Computed values

Within HSE06, a substitutional manganese impurity at the tin site in cubic barium stannate is found to have a PL FWHM (300 K, hole capture, initial charge -1) of 0.63 eV. Within r2SCAN+rVV10 with HSE06 band edges, Al vacancy in CdAlSbTe [R3m] (remark: further charges may be stable) is found to have a PL FWHM (300 K, hole capture, initial charge -3) of 0.22 eV.